Br4 Cs6 S1 (#167) by r2SCAN+rVV10 -> formation energy per atom -1.78 eV atom⁻¹
Ac2 N6 P2 Ti1 (#166) by r2SCAN -> formation energy per atom -1.37 eV atom⁻¹
MoS2 (R-3m) by r2SCAN+rVV10 -> formation energy per atom -0.99 eV atom⁻¹ [experiment: MoS2 (molybdenite, C7, P63/mmc): formation enthalpy = -276.1 kJ/mol (298.15 K)]
Bi2 Ru1 Sc3 Y3 (#189) by r2SCAN+rVV10 -> formation energy per atom -0.71 eV atom⁻¹
Pd1 Sr4 Tl3 (#123) by r2SCAN -> formation energy per atom -0.50 eV atom⁻¹
Cu1 Mn1 O6 Rh1 (#163) by r2SCAN -> formation energy per atom -1.03 eV atom⁻¹
Br4 Li1 Rb1 Zn1 (#11) by r2SCAN+rVV10 -> formation energy per atom -1.50 eV atom⁻¹
Fe1 O6 Os1 Sr2 (#225) by r2SCAN+U -> formation energy per atom -2.30 eV atom⁻¹
K1 Nb5 O13 (#57) by r2SCAN -> formation energy per atom -2.88 eV atom⁻¹
CuCo5Ge3 (P63/mcm) by r2SCAN (remark: doubtful: it includes the strain energy of another functional's geometry) -> formation energy per atom -0.01 eV atom⁻¹
wurtzite-stannite Cu₂MgSiSe₄ by r2SCAN -> formation energy per atom -0.64 eV atom⁻¹
Ag7Al (Pmmm) by HSE06 (remark: doubtful: it includes the strain energy of another functional's geometry) -> formation energy per atom -0.02 eV atom⁻¹